Calculated properties

formula & space group & theory & photon energy at which the imaginary part of the interband dielectric function reaches 1 (highest-conductivity polarization or polarization average) [eV] & E_pl of the lowest plasmon mode (best-conducting or average polarization) [eV] \\
\hline
Li2Zr2N3 & R-3m & r2SCAN+rVV10, for the best-conducting or the mean polarisation & 1.73 & 1.54 \\